Calculated properties

| crystal | symmetry | functional | result |
|---|---|---|---|
| V2W2BC3 | Cm | DFT (r2SCAN) | unit cell volume (16 atoms) 152.9 Å³ |
| Tl₂RhF₅ | P4/mmm | DFT (r2SCAN) | volume of the conventional unit cell 152.2 Å³; number of atoms in the cell 8 |
| HfNiGe | F-43m | SevenNet-l3i5 (machine-learned potential) | unit cell volume 204.2 Å³; number of atoms in the cell 12; volume per atom 17.02 Å³ |
| Sn₅S₂Se₃ | R-3m | DFT-PBEsol | unit cell volume (hexagonal axes) 756.9 Å³; number of formula units Z 3 |
| CsMo₃O₉ | C2/m | r²SCAN+U | cell volume V (52 atoms) 810.2 Å³ |
| PdAu | P4/nmm | DFT-PBE | unit cell volume 66.38 Å³; number of formula units Z 2 |
| Sc₆FeCoAg₄ | Amm2 | DFT (r2SCAN) | unit-cell volume 437.2 Å³; number of formula units Z 2 |
| Mg2Rh2Ga3 | C2/m | DFT (r2SCAN) | unit cell volume 232.1 Å³; number of atoms in the cell 14 |
| HfAuGa | F-43m | PET-OMat-S (machine-learned potential) | cell volume V (12 atoms) 245.8 Å³; volume per atom 20.49 Å³ |
| AlGa₃As₃Sb | Pmm2 | DFT (r2SCAN) | cell volume V 193.7 Å³; number of formula units Z 1; volume per atom 24.22 Å³ |
| MgZrAuPd | F-43m | r²SCAN+SOC | unit cell volume (Z = 4) 287.3 Å³; volume per atom 17.96 Å³ |
| CoNi5Pt | Cm | DFT (r2SCAN) | conventional cell volume 158.8 Å³; number of formula units Z 2 |